{"formula": "La3MgAlS7", "sg": "P63", "xc": "r2SCAN+U, scaled to measurement", "r²SCAN+U emission energy E_em of Mn²⁺ [eV]": 1.55}
{"formula": "monoclinic CdTa(BF₄)F₆", "sg": "P2₁/c", "xc": "r2SCAN+U, scaled to measurement", "r²SCAN+U emission energy E_em of Mn²⁺ [eV]": 2.54}